Computed values

Calculations on C20H16N4O16Yb2 (P-1) with r2SCAN+rVV10 yield a magnetic moment per formula unit of 0.00 μB.
Calculations on SrTiO3 (R-3c) with HSE06 yield a total magnetic moment per formula unit of 0.00 μB.
With r²SCAN, we obtain for Ni5Ta4O15 (R-3, rhombohedral) a magnetic moment per formula unit of 0.00 μB.
Calculations on FeBr3 (R-3, rhombohedral) with r2SCAN+rVV10 (remark: other calculations of this phase find no net moment) yield a net moment of 5.0 μB/formula unit.
Calculations on Hf14ZrTaO32 (P1, triclinic) with r²SCAN (remark: the magnetic order is undecided) yield a magnetic moment of 1.00 μB per formula unit.
Calculations on beta-NaFeO2-type CdGeN2 with r²SCAN yield a total magnetic moment per formula unit of 0.00 μB.
Calculations on HfAl2 (Fd-3m, cubic) with r²SCAN yield a total magnetic moment of 0.00 μB per formula unit.
With r2SCANh, we obtain for Ca8YIn15O32 (R-3m) a net moment per formula unit of 0.00 μB.
Calculations on WMoCo6 (P-6m2) with RPBE (remark: other calculations of this phase find no net moment) yield a total magnetic moment of 1.53 μB/formula unit.
Calculations on La3Cu2Zn2Si4 (Immm, orthorhombic) with r²SCAN yield a magnetic moment of 0.49 μB per formula unit.
Calculations on tetragonal Sr2NiMoO6 with r2SCAN+U yield a magnetic moment of 0.00 μB/formula unit.
Calculations on CdNiAlO4 (C2/c) with r²SCAN (remark: the magnetic order is undecided) yield a total magnetic moment per formula unit of 0.00 μB.
Calculations on Mn2Co3NiAu2N (Fmm2, orthorhombic) with r²SCAN (remark: another spin order may be lower) yield a magnetic moment of 12.90 μB per formula unit.
With rVV10, we obtain for Co5B2 (Cmmm, orthorhombic) (remark: doubtful: it relaxed to a cell whose proportions differ from the given one's by over 8%; another spin order may be lower) a magnetic moment per formula unit of 5.36 μB.
Calculations on MnAu5 (Cmmm, orthorhombic) with WC (remark: other calculations of this phase find no net moment) yield a magnetic moment per formula unit of 4.33 μB.
With r²SCAN, we obtain for Zr3TiAs4 (P3m1, trigonal) a total spin moment per formula unit of 0.00 μB.
With r2SCAN+rVV10, we obtain for Cd8Zn3TcTe12 (P1, triclinic) a total magnetic moment of 0.00 μB/formula unit.
Calculations on BeS (Pnma, orthorhombic) with rev-vdW-DF2 yield a net moment of 0.00 μB/formula unit.
With r²SCAN, we obtain for LaCd (Pmma) (remark: the magnetic order is undecided) a net magnetic moment of 0.31 μB/formula unit.
Calculations on Rb10Ag3O4 (R-3m) with r2SCAN+rVV10 yield a total magnetic moment of 0.00 μB per formula unit.
With r²SCAN, we obtain for TiNbCo6 (P-6m2, hexagonal) (remark: doubtful; another spin order may be lower) a magnetic moment of 4.86 μB per formula unit.
Calculations on PdTiS2 (Pnma) with r2SCAN+rVV10 yield a magnetic moment of 0.00 μB per formula unit.
With r2SCAN+U, we obtain for LiVO(PO4)·2H2O (Cmce, orthorhombic) (remark: the magnetic order is undecided) a magnetic moment of 1.00 μB/formula unit.
Calculations on HgZn2Se3 (Cc, monoclinic) with r²SCAN yield a total magnetic moment of 0.00 μB/formula unit.
With r²SCAN, we obtain for CuSc2TaN4 (Fmm2, orthorhombic) a magnetic moment of 0.00 μB per formula unit.
Calculations on V4O9 (C2/m, monoclinic) with r2SCAN+U (remark: the magnetic order is undecided) yield a magnetic moment of 2.00 μB/formula unit.
Calculations on Sr2NiRhO6 (I4/m, tetragonal) with r2SCAN+U yield a total magnetic moment of 0.00 μB per formula unit.
With PBEsol, we obtain for CrVO4-type FePO4 (remark: other calculations of this phase find no net moment) a total magnetic moment of 4.72 μB per formula unit.
With r²SCAN, we obtain for La4Co3Ni (Pmm2, orthorhombic) a total spin moment of 0.00 μB per formula unit.
Calculations on tetragonal Mn3Ge with r2SCAN+rVV10 (remark: not the ground state) yield a total magnetic moment per formula unit of 10.03 μB.
With PW91, we obtain for CoCu2Al3 (P4/mmm, tetragonal) a magnetic moment of 0.49 μB per formula unit.
With PBEsol, we obtain for WCoPt6 (Fmmm, orthorhombic) (remark: another spin order may be lower) a magnetic moment of 2.11 μB per formula unit.